| Crystal | Symmetry | Theory | Cv (T = 50 K) [J/(mol K)] | Cv (T = 100 K) [J/(mol K)] | Cv (T = 200 K) [J/(mol K)] | Cv (T = 298 K) [J/(mol K)] | Cv (T = 600 K) [J/(mol K)] | Cv (T = 1000 K) [J/(mol K)] | lab value |
|---|---|---|---|---|---|---|---|---|---|
| Zn2MnSe3 | Cc | r2SCAN meta-GGA | 50.4 | 100.2 | 133.8 | 142.2 | 147.6 | 148.8 | - |
| tetragonal AgZnAsO4 | I-4, no. 82 | r2SCAN meta-GGA | 41.3 | 73.5 | 112.7 | 134.4 | 161.0 | 169.4 | - |
| orthorhombic yttrium molybdate (Y2Mo3O12) | Pba2, no. 32 | r2SCAN meta-GGA | 70 | 162 | 265 | 316 | 384 | 408 | - |
| cubic praseodymium stannate (Pr2Sn2O7) | Fd-3m, no. 227 | r2SCAN meta-GGA | 34 | 92 | 174 | 216 | 256 | 267 | - |
| rhombohedral ZnInAsTe | R3m, no. 160 | r2SCAN+rVV10 | 39.6 | 71.2 | 90.4 | 95.6 | 98.8 | 99.2 | - |
| trigonal SrPdTeO6 | P312, no. 149 | r2SCAN meta-GGA | 27.0 | 66.6 | 127.8 | 165.6 | 206.1 | 217.8 | - |
| YGeF7 | P21 | r2SCAN meta-GGA | 31.5 | 83.7 | 150.3 | 181.8 | 211.5 | 219.6 | - |
| rhombohedral NaCd2Zn2P3 | R-3m, no. 166 | r2SCAN meta-GGA | 68.0 | 126.4 | 172.0 | 185.6 | 196.0 | 198.4 | - |
| monoclinic Sr7Mn4O15 | P21/c, no. 14 | r2SCAN+U | 91 | 231 | 421 | 515 | 608 | 634 | - |
| VCoSi | F-43m | r2SCAN meta-GGA | 4.2 | 23.1 | 51.9 | 63.0 | 71.7 | 73.5 | - |
| tetragonal niobium tetrafluoride (NbF4) | I4/mmm, no. 139 | r2SCAN+rVV10 | 25.5 | 58.0 | 88.5 | 103.0 | 118.0 | 122.0 | - |
| orthorhombic Gd3InO6 | Cmc21, no. 36 | r2SCAN meta-GGA | 42 | 97 | 171 | 205 | 237 | 245 | - |
| rhombohedral ZrAl8C7 | R-3m, no. 166 | r2SCAN meta-GGA | 16 | 74 | 192 | 267 | 355 | 382 | - |
| monoclinic BaRuO4 | P21/c, no. 14 | r2SCAN meta-GGA | 40.2 | 75.0 | 105.0 | 120.0 | 139.2 | 145.2 | - |
| triclinic Tl2GeS3 | P-1, no. 2 | r2SCAN+rVV10 | 70.8 | 102.0 | 129.6 | 139.2 | 147.0 | 148.8 | - |
| monoclinic lithium tetrachlorogallate (LiGaCl4) | P21/c, no. 14 | r2SCAN meta-GGA | 52.8 | 91.8 | 126.0 | 137.4 | 146.4 | 148.2 | - |
| orthorhombic strontium bromide (SrBr2) | Pnma, no. 62 | r2SCAN+rVV10 | 39.9 | 62.1 | 71.4 | 73.2 | 74.4 | 74.7 | SrBr2 (P4/n): heat capacity 75.3 J/(mol K) (298 K) |
| C10H8CdN6S2 | Cmce | r2SCAN+rVV10 | 92 | 165 | 238 | 302 | 454 | 548 | - |
| monoclinic lutetium molybdate (Lu2Mo3O12) | C2/c, no. 15 | r2SCAN meta-GGA | 60 | 144 | 253 | 313 | 386 | 408 | - |
| orthorhombic AgPtRhO4 | Imma, no. 74 | r2SCAN meta-GGA | 26.6 | 53.9 | 101.5 | 130.9 | 161.7 | 169.4 | - |
| tetragonal ordered Mg0.5Cd0.5GeAs2 | I-4, no. 82 | r2SCAN+rVV10 | 30.4 | 60.0 | 85.6 | 92.8 | 98.0 | 99.2 | - |
| CeY4N5 | I4/m | r2SCAN meta-GGA | 28 | 94 | 178 | 212 | 239 | 246 | - |
| tetragonal NdMgSi2 | I41/amd, no. 141 | r2SCAN meta-GGA | 20.0 | 51.2 | 80.0 | 89.6 | 97.2 | 98.8 | - |
| monoclinic RbKAgF6 | Cm, no. 8 | r2SCAN meta-GGA | 67.5 | 126.9 | 179.1 | 199.8 | 216.9 | 221.4 | - |